Simulation summary

| Crystal | Space group | Case | Functional | Remark | Result |
|---|---|---|---|---|---|
| Be2SiCN4 | Pc | interstitial fluorine | r²SCAN, against HSE06's band edges | - | donor transition level below the conduction band minimum 3.56 eV; acceptor level above the VBM 2.94 eV; trap depth of the deepest defect level, relative to the nearest band edge 2.92 eV |
| Ca4Ta2O9 | P-3c1 | interstitial sodium | r²SCAN, against HSE06's band edges | - | donor transition level below the conduction band minimum 1.07 eV; trap depth of the deepest defect level, relative to the nearest band edge 1.07 eV; acceptor level above the VBM 5.48 eV |
| Sc3RhO6 | R-3 | interstitial H | r²SCAN, against HSE06's band edges | - | donor transition level below the conduction band minimum 1.54 eV; trap depth of the deepest defect level, relative to the nearest band edge 1.54 eV; acceptor level above the VBM 2.46 eV; defect formation energy of interstitial hydrogen in the +1 charge state for EF at the top of the valence band -0.30 eV |
| Bi2GeS4 | R-3m | interstitial lithium | a hydrogen-like model (on r²SCAN+rVV10's band mass) | a hydrogen-like estimate | donor transition level below the conduction band minimum 0.00 eV; trap depth of the deepest defect level, relative to the nearest band edge 0.00 eV |